tetragonal LaRh$_2$Si$_2$ (I4/mmm) was studied in DFT-PBEsol, where its enthalpy of formation equals -1.11 eV atom⁻¹. Within DFT-r2SCAN, YbCoH3 (Pm-3m) is found to have a magnetization M of 0.00 μB per atom. Within DFT-PBEsol, hexagonal KCuP (P6$_3$/mmc) is found to have an electronic density of states near the Fermi level (within about 0.2 eV) of 0.632 states/eV per atom. rhombohedral AgScSe$_2$ (R$\bar{3}$m) was studied in r2SCAN+rVV10, where its mass fraction released as Se in the first step equals 12.7 %. Within DFT-HSE06, Sb2Si3O9 (P63/m) is found to have a theoretical smallest valence-to-conduction band separation at the same k-point of 5.76 eV. ThCTe (C2/m) was studied in r2SCAN, from the optical spectrum, where its intraband plasma energy ħω_p equals 2.49 eV. Within r2SCANh, tetragonal Sr$_2$MnO$_4$ (I4/mmm) is found to have a r²SCANh bandgap E$_g$ of 2.05 eV and an E$_g$,dir − E$_g$ (r2SCANh) of 0.00 eV. tetragonal Ra$_3$In$_2$O$_5$I$_2$ (I4/mmm) was studied in r2SCAN+rVV10, where its enthalpy of formation equals -2.25 eV atom⁻¹. Within DFT-r2SCAN, orthorhombic LaGdPtTe$_3$ (Cmcm) is found to have a density of 8.43 g/cc, an energy relative to the most stable decomposition products of 80 meV/atom and a cohesive energy of the solid of 4.84 eV atom⁻¹. Within r2SCAN+U, tetragonal LiCoMnO$_4$ (P4$_1$22) (remark: the magnetic order is undecided) is found to have a magnetization M of 0.43 μB per atom. A sheet of As4S3Se3 (Cm) (2 layers) was studied in PET-MAD-S 1.6+D3(BJ) (machine-learned potential), where its cleavage energy E$_{cl}$ equals 0.37 J/m^2. Within r2SCAN+U, rhombohedral La$_2$CoGaO$_6$ (R$\bar{3}$) is found to have a magnetization M of 0.00 μB per atom.